Task: estimate the EAM (force field) result for Ta3Cu (Pm-3m, #221).
Answer: unit cell volume 61.98 Å³, number of formula units Z 1 and volume per atom 15.50 Å³

Q: What does r2SCAN give for NaLiTiF6 (P312, #149)?
A: The cell volume V is 102.4 Å³ and the number of atoms in the cell is 9.

Q: What does PBE give for K3NbSe4 (I-43m, #217)?
A: The volume of the conventional unit cell (16 atoms) is 539.7 Å³.

Q: What does OFR2 give for Ti3TaGa2C2 (P3m1)?
A: The unit cell volume is 108.5 Å³, the number of formula units Z is 1 and the volume per atom is 13.56 Å³.